Crystal  Symmetry  Theory  Result
FeN  I4/mmm  PBEsol  unit cell volume (Z = 2) 32.15 Å³; volume per atom 8.037 Å³
Ca₃Sn₂O₇  Cmc2₁  r2SCAN  unit cell volume (48 atoms) 625.4 Å³
MnPtBr₆  R-3  r2SCAN+U+rVV10  unit cell volume (hexagonal axes) 621.1 Å³; number of atoms in the cell 24
ZrTi₂PdO  I4/mcm  SevenNet-l3i5 (machine-learned potential)  unit cell volume (Z = 4) 298.1 Å³
Cs6Au2ICl2  C2/m  r2SCAN+rVV10  volume of the conventional unit cell 1104 Å³; number of formula units Z 2
CaLa₂Zn₆  P6/mmm  PET-OMat-S (machine-learned potential)  conventional cell volume 205.2 Å³; number of atoms in the cell 9
Li₂In  I4/mmm  r2SCAN  volume of the conventional unit cell 110.1 Å³; number of atoms in the cell 6
Ni₂Si  P-62m  WC  volume of the conventional unit cell (Z = 3) 96.70 Å³; volume per atom 10.74 Å³
Ti₂Al  P6₃/mmc  AM05  volume of the unit cell (6 atoms) 96.57 Å³; volume per atom 16.09 Å³
CuNb₂O₆  C2  r2SCAN+U  unit-cell volume 599.4 Å³; number of atoms in the cell 54; volume per atom 11.10 Å³
NaBi3Ge2As6O24  P-3  HSE06  volume of the conventional unit cell (36 atoms) 421.9 Å³; volume per atom 11.72 Å³
Mg2PtZn  P4/mmm  r2SCAN  volume of the conventional unit cell (Z = 1) 64.46 Å³
Ge-I  -  GFN1-xTB (tight binding)  unit cell volume (8 atoms) 195.1 Å³; volume per atom 24.39 Å³
tiemannite (HgSe)  -  Stillinger-Weber (force field)  unit cell volume (8 atoms) 225.2 Å³; volume per atom 28.15 Å³
MnP-type IrSi  Pnma  PBEsol  unit-cell volume (Z = 4) 112.7 Å³
CdHgSe₂  P-4m2  MACE-MPA-0 (machine-learned potential)  cell volume 122.8 Å³; number of atoms in the cell 4
LaPdGe₂  Cmcm  r2SCAN  conventional cell volume (Z = 4) 338.9 Å³
Sr₃P₂O₂S₆  P-3m1  r2SCAN  unit-cell volume 294.1 Å³; number of formula units Z 1
PbCd₂Se₂Te  P3m1  MACE-MPA-0 (machine-learned potential)  volume of the conventional unit cell (6 atoms) 164.9 Å³
GaAl₃As₂Bi₂  Cm  PBEsol+D3(BJ)  unit cell volume (16 atoms) 421.7 Å³
Ba₃Sr₂In₄  P-3m1  r2SCAN+D3(BJ)-ATM  volume of the conventional unit cell 335.3 Å³; number of atoms in the cell 9
TiRuGe  P-6m2  SevenNet-l3i5 (machine-learned potential)  unit cell volume (Z = 1) 45.35 Å³
RhCu2  I4/mmm  HSE06  unit cell volume (6 atoms) 75.30 Å³
alpha-BeBr₂  -  revPBE+D3  unit cell volume (12 atoms) 306.5 Å³; volume per atom 25.54 Å³